Computed values

crystal & space group & case & method & remark & result \\
\hline
Ni$_{6}$Pr$_{3}$Si$_{2}$ & Im$\bar{3}$m & - & DFT (r2SCAN) & metallic, and in good metals electrons carry most of the heat & K/G 1.94; longitudinal wave velocity 4.92 km s⁻¹; transverse speed of sound 2.72 km s⁻¹; Debye sound velocity v$_{D}$ 3.03 km s⁻¹; characteristic Debye temperature Θ 356 K; amorphous limit of the lattice thermal conductivity 0.90 W m⁻¹ K⁻¹ \\
La2ZnSi & Pmc21 & - & MACE-MPA-0 (machine-learned potential) & - & lowest q = 0 optical phonon frequency ν$_{opt}$ (minus sign if imaginary) 56.63 cm^-1 \\
C$_{38}$H$_{28}$N$_{2}$O$_{8}$ & P$\bar{1}$ & - & r2SCAN+rVV10 & - & calculated min. direct gap 2.64 eV \\
Al4P2AsSb & Amm2 & -0.75% biaxial strain in the (001) plane & DFT (r2SCAN) & - & lowest q = 0 optical phonon frequency ν$_{opt}$ (minus sign if imaginary) 62.79 cm^-1; isotropic average of the lattice thermal conductivity tensor at 300 K 41.14 W m⁻¹ K⁻¹; mean κ$_{lat}$ of the monoisotopic crystal at T = 300 K 41.91 W m⁻¹ K⁻¹ \\
PtPd$_{5}$Mn$_{2}$ & Pbam & - & r2SCAN with spin–orbit coupling & - & anisotropy constant K 0.28 MJ/m³; magnetic anisotropy ΔE 0.10 meV per magnetic atom; μ₀H_K 0.73 T; magnetic hardness parameter κ 0.62; theoretical (BH)_max 183 kJ/m³; spin magnetization μ₀M 0.96 T \\
Ga$_{9}$Ni$_{2}$Ba & P6/mmm & - & DFT (r2SCAN) & - & Ba 5p orbital occupancy per atom 5.9; centroid of the occupied Ba 5p PDOS (E$_{F}$ = 0) -14.38 eV; Ni 3d orbital occupancy per atom 8.8; centroid of the occupied Ni 3d PDOS (E$_{F}$ = 0) -2.98 eV; Ga 4s orbital occupancy per atom 1.2; centroid of the occupied Ga 4s PDOS (E$_{F}$ = 0) -6.52 eV \\
NpNiBaS$_{3}$ & Cmcm & - & DFT (r2SCAN) & - & minimum nickel–sulfur bond distance d$_{min}$ 2.28 Å; minimum neptunium–sulfur bond distance d$_{min}$ 2.67 Å; minimum barium–sulfur bond distance d$_{min}$ 3.13 Å \\
RbP3O8 & P-3 & - & DFT (r2SCAN) & - & ab-plane hole mass 4.0 m0; hole eff. mass (c direction) 3.0 m0 \\